At the HSE06 level, ordered YTe₀.₇₅S₀.₂₅ (R3̄m, #166) shows a calculated E_g^SOC of 0.00 eV.
At the r²SCAN+rVV10 level, HAsTeO5 (P21/c) shows a monolayer electron affinity χ of 3.83 eV, a vertical distance between the top and bottom atoms of a layer of 6.10 Å, a d_interlayer (bulk) of 6.92 Å and a d_min (interlayer, atom to atom) of 2.77 Å.
At the r2SCAN level, Ba₄HfO₁₂Ru₃ (R3̄m, #166) shows an rms vibrational amplitude of barium along a single axis at T = 298 K of 0.091 Å, an rms vibrational amplitude of hafnium along a single axis at T = 298 K of 0.060 Å, an rms vibrational amplitude of ruthenium along a single axis at T = 298 K of 0.060 Å and an rms vibrational amplitude of oxygen along a single axis at T = 298 K of 0.090 Å.
According to r2SCAN, BaSb2O6 (P-31m) has a lattice contribution to the thermal conductivity at room temperature, maximized over direction (Boltzmann equation, r2SCAN functional) of 10.60 W m-1 K-1.
According to HSE12s, a germanium-for-carbon substitution (site 5 of 8) in C₂SiTa (Cm, #8) (1 in 24) has a density of states within about 0.4 eV of the Fermi energy of 0.281 states/eV per atom.
At the r²SCAN with the coupling to phonons level, pyrite-type copper disulfide (spin-orbit: if heavy) shows an electronic heat capacity coefficient calculated with r2SCAN, after any correction for spin-orbit interaction of 5.18 mJ/(mol K²).
At the r²SCAN+rVV10 level, F-43m LiAlSi(100) on Fd-3m Si(100) shows a work of separation W_sep of 2.29 J m⁻², a minimum interfacial distance of 2.35 Å and an interface dipole potential step ΔV of 0.0544 eV.
According to r2SCAN, AlMn₃Ti₄ (P4/mmm, #123) has a nearest-neighbour bond length d(Ti–Mn) of 2.54 Å and a nearest-neighbour bond length d(Ti–Al) of 2.76 Å.
At the r2SCAN level, FeGaMnRh (P4̄m2, #115) shows a density of states at the Fermi level of 0.55 per eV per atom.
At the r2SCAN level, Ba₃CaO₉Sb₂ (P3̄m1, #164) shows an elastic constant C11 of 235 GPa, an elastic constant C12 of 72.2 GPa, an elastic constant C13 of 74.7 GPa, an elastic constant C33 of 233 GPa, an elastic constant C44 of 83.9 GPa and an elastic constant C14 of -4.8 GPa.
According to r2SCAN, Al₂La₃Pd₄ (C2/m, #12) has an imaginary part of the interband dielectric function at 3 eV of 9.7 and an imaginary part of the interband dielectric function at 5 eV of 7.1.
According to r²SCAN+SOC, TiCoPt (Cmcm) has a μ_orb of Co (spins ∥ b) of 0.048 Bohr magnetons and a m_L(Pt) with spins along the a direction of 0.023 Bohr magnetons.
According to r2SCAN, Ni₃SSe₃V (R3m, #160) has a magnetic moment per atom of 0.36 μB per atom.
According to evGW0@r²SCAN, Cl₁₂NiTa₂ (P1̄, #2) (-3.6% uniaxial strain along [100], other dimensions held) has a calculated band gap of 4.52 eV.
At the r²SCAN shifted to the HSE06 gap level, Na2Ca3NpO6 (C2/m) shows a n_b(589 nm) of 1.82, a refractive index at 589 nm in a direction 9° from the a axis of 1.83 and a refractive index at 589 nm approximately along c* of 1.87.
According to HSE06, I₂LaSe₂ (P1̄, #2) has a calculated direct band gap of 2.06 eV, a calculated E_g^SOC of 1.98 eV and a calculated direct band gap with SOC of 2.03 eV.
At the SevenNet-0 (machine-learned potential) level, AsMg₂Pt₃ (R3̄m, #166) (on the lattice of Mg2Ni3As) shows a lowest optical-branch frequency at the BZ center (negative for an imaginary mode) of -93.36 cm-1.
At the r²SCAN+U and HSE06 level, GeO₄V (I4₁md, #109) shows a highest polar longitudinal optical phonon frequency of 844 cm-1.
According to r²SCAN+rVV10, Br₂Rb₂Se₂U (I4/mmm, #139) has a principal component of the electric field gradient at the bromine site of 6.83 ×10²¹ V/m², an asymmetry parameter η of the Br EFG tensor of 0.00, a modulus of the bromine nuclear quadrupole coupling e²Qq/h of 51.0 MHz and a highest ν_NQR(Br) of 25.5 MHz.
According to r²SCAN with HSE06's shift, (La₂O₃)₀.₄₉₃(ZrO₂)₀.₅₀₇ glass (remark: a learned potential made the glass) has a calculated Tauc-plot optical bandgap of 5.04 eV and a refractive index at 633 nm of 2.097.
At the r²SCAN+U level, MnNa₅O₄ (110) (Pmn2₁, #31) (outermost layer Na, subsurface Na and O, from the bulk band edges) shows a surface electron affinity χ of 0.01 eV.
According to HSE06, Y on La's site in amorphous La2Hf2O7 (mean over sites) (remark: this method missed its lab check; a learned potential made the glass; only 3 of 6 sites gave a value) has a vertical charge transition level above the VBM, charge +1 to 0 of 2.23 eV and a vertical charge transition level below the CBM, charge +1 to 0 of 3.10 eV.
According to r²SCAN+rVV10, a film of Au(001) on HfO₂(210) (polar orthorhombic hafnia type) (remark: this method failed a lab check: a work of adhesion's change between two substrates) has a work of separation W_sep of 0.96 J m⁻², a work of adhesion (limited to the metal's work of cohesion) of 0.96 J m⁻² and a wetting angle of 108 degrees.
At the r2SCAN level, the 151Eu Mössbauer effect in Ag₂EuSi₂ (I4/mmm, #139) shows a europium isomer shift referenced to EuF₃ of -9.1 mm/s, a quadrupole coupling eQV_zz at the Eu site of 6.26 mm/s, a principal component of the electric field gradient at the europium site of 4.98 ×10²¹ V/m² and an asymmetry parameter η of the Eu EFG tensor of 0.10.